r2SCAN gives YCuOS (space group P4/nmm) an E_hull of 36 meV atom⁻¹, a cohesive energy (E_coh) of 5.70 eV/atom and a ρ_calc of 5.50 g cm⁻³.
r2SCAN+U predicts that Ca3PuO6 (space group R-3) has an E_hull of 0.0 meV atom⁻¹ and a ρ_calc of 5.09 g cm⁻³.
r2SCAN+rVV10 predicts that CsTlWS4 (space group P21/m) has an E_hull of 0.0 meV atom⁻¹, a cohesive energy (E_coh) of 4.31 eV/atom, a ρ_calc of 5.09 g cm⁻³ and a ΔE_f with SOC of -0.877 eV/atom.
r2SCAN+rVV10 gives Ga3AlCl6 (space group Cmc21) an E_hull of 117 meV atom⁻¹, a cohesive energy (E_coh) of 3.26 eV/atom and a ρ_calc of 2.66 g cm⁻³.
r2SCAN predicts that BaYCuS3 (space group P21/m) has an E_hull of 35 meV atom⁻¹, a cohesive energy (E_coh) of 5.11 eV/atom and a ρ_calc of 4.40 g cm⁻³.
r2SCAN+rVV10 predicts that Tb2SnI2 (space group R-3m) (remark: 4f levels left out) has an E_hull of 0.0 meV atom⁻¹, a ρ_calc of 6.55 g cm⁻³ and a ΔE_f with SOC of -1.307 eV/atom.
r2SCAN+rVV10 predicts that LiPmTe2 (space group R-3m) (remark: 4f levels left out) has an E_hull of 0.0 meV atom⁻¹, a ρ_calc of 5.68 g cm⁻³ and a ΔE_f with SOC of -1.517 eV/atom.
r2SCAN predicts that Cs2Ba2(CO3)3 (space group I213) has an E_hull of 0.0 meV atom⁻¹, a cohesive energy (E_coh) of 5.60 eV/atom and a ρ_calc of 4.30 g cm⁻³.
r2SCAN predicts that Li4Sc3GaS8 (space group R-3m) has an E_hull of 64 meV atom⁻¹, a cohesive energy (E_coh) of 4.56 eV/atom and a ρ_calc of 2.88 g cm⁻³.
r2SCAN+rVV10 predicts that InAl4Sb5 (space group Imm2) has an E_hull of 3 meV atom⁻¹, a cohesive energy (E_coh) of 3.39 eV/atom, a ρ_calc of 4.57 g cm⁻³ and a ΔE_f with SOC of -0.227 eV/atom.
r2SCAN gives Y2MoO6 (space group P42/mnm) an E_hull of 127 meV atom⁻¹, a cohesive energy (E_coh) of 6.52 eV/atom and a ρ_calc of 5.06 g cm⁻³.
r2SCAN+rVV10 gives NaLiTl2Cl4 (space group Imma) an E_hull of 69 meV atom⁻¹, a cohesive energy (E_coh) of 3.20 eV/atom, a ρ_calc of 4.75 g cm⁻³ and a ΔE_f with SOC of -1.563 eV/atom.